formula; space group; case; functional; remark; result
NbCuGa; P2_1/m; -; r²SCAN; -; "partial DOS of Nb 4d states at EF per eV and Nb atom 0.75; partial DOS of Cu 3d states at EF per eV and Cu atom 0.096; partial DOS of Ga 4s states at EF per eV and Ga atom 0.032; partial DOS of Ga 4p states at EF per eV and Ga atom 0.23"
CrCuTe4; P2/m; -3% biaxial strain in the (100) plane; r²SCAN; -; lowest zone-centre optic mode frequency (negative when imaginary) 51.32 1/cm
Mg2BeZn3Te6; P3m1; -; GGA-PBEsol; -; incompressibility 46 GPa
Bi2NiZrO6; P2_1/c; -; r²SCAN+U; -; "AFM–PM transition temperature TN 6.5 K; T_ord (mean field) 10 K; Weiss constant θ -8.3 K; energy span of the magnon dispersion 2.8 meV; maximum magnon velocity v_max 1.9 km s⁻¹"
MgIr2Sn2; P-3m1; -; r²SCAN; -; "modulus of rigidity (G) 59.6 GPa; modulus of elasticity 157 GPa; Poisson ratio 0.31; D_calc 11.4 g/cm³; hydrostatic bulk modulus 139 GPa; universal anisotropy index (5G_V/GR + KV/KR − 6) 0.21"
LaSiP3; P21/c; -; r²SCAN + spin-orbit coupling; The undoped crystal's own electrons and holes change the coefficient by 10 μV/K or more up to 10¹⁸ per cm³ at 900 K, and the second set's often at heavier doping and lower temperature too. Those values hang on the gap, and on giving electrons and holes the same relaxation time. r2SCAN usually makes a gap too narrow. HSE06 gives these bands a gap of 1.27 eV; "thermopower of the undoped material at 600 K assuming DOS-proportional scattering -679 μV K⁻¹; thermopower of the undoped material at 900 K assuming DOS-proportional scattering -395 μV K⁻¹"
BaCa2Si3O9; P-1; at 300 K; r²SCAN; -; "50% quantile of the κL-weighted phonon frequency distribution 52 1/cm; 90% quantile of the κL-weighted phonon frequency distribution 179 1/cm"
SrAuZn2Sn; Imm2; -; r²SCAN; -; "lattice constant a 4.370 angstrom; b-axis length 4.437 angstrom; lattice constant c 11.53 angstrom; D_calc 7.935 g/cm³; average nearest-neighbor distance 2.770 angstrom"
Sc6Co2Si; Immm; -; r²SCAN; -; calculated energy gap 0.00 eV
ScZr2Rh; P4mm; -; r²SCAN; -; "local magnetic moment on Sc 0.22 Bohr magnetons; local magnetic moment on Rh 0.04 Bohr magnetons"
TiIr3/ZnS(110); -; -; r²SCAN; -; interfacial energy γ 1.12 J m⁻²
triple perovskite barium cobalt niobate; -; at 300 K; r²SCAN+U; -; "third-order force as a percentage of the second-order force for classical thermal displacements 15; 100 × τ_4ph⁻¹/τ_total⁻¹ for heat-carrying modes 6; wave-like tunneling share of κL in percent 11"